## NiAs-type MnAs
r²SCAN results
root mean square Fermi velocity: 6.72 10⁵ m/s
Drude plasma frequency for E ∥ a: 4.95 eV
plasma frequency along the b axis: 4.95 eV
unscreened plasma frequency along c: 5.52 eV

## In₂CaNaS₄ in Imma
r²SCAN results
root mean square Fermi velocity: 2.56 10⁵ m/s
Drude plasma frequency for E ∥ a: 1.06 eV
plasma frequency along the b axis: 1.44 eV
unscreened plasma frequency along c: 0.93 eV

## ScTe in P6₃/mmc
r²SCAN results
root mean square Fermi velocity: 2.87 10⁵ m/s
Drude plasma frequency for E ∥ a: 2.53 eV
plasma frequency along the b axis: 2.53 eV
unscreened plasma frequency along c: 1.74 eV

## HgAg₃ in Pm-3m
r²SCAN results
root mean square Fermi velocity: 13.13 10⁵ m/s
Drude plasma frequency for E ∥ a: 8.19 eV
plasma frequency along the b axis: 8.19 eV
unscreened plasma frequency along c: 8.19 eV

## WGe₂ in I4/mmm
r²SCAN results
root mean square Fermi velocity: 5.21 10⁵ m/s
Drude plasma frequency for E ∥ a: 2.64 eV
plasma frequency along the b axis: 2.64 eV
unscreened plasma frequency along c: 3.39 eV

## LiNiH3 in Pm-3m
r²SCAN results
root mean square Fermi velocity: 8.58 10⁵ m/s
Drude plasma frequency for E ∥ a: 6.30 eV
plasma frequency along the b axis: 6.30 eV
unscreened plasma frequency along c: 6.30 eV

## RuReTa₄ in Cmmm
r²SCAN results
root mean square Fermi velocity: 6.98 10⁵ m/s
Drude plasma frequency for E ∥ a: 5.39 eV
plasma frequency along the b axis: 4.22 eV
unscreened plasma frequency along c: 5.13 eV

## Al₄Ir in C2/m
r²SCAN results
root mean square Fermi velocity: 7.67 10⁵ m/s
Drude plasma frequency for E ∥ a: 2.92 eV
plasma frequency along the b axis: 6.10 eV
unscreened plasma frequency along c: 3.65 eV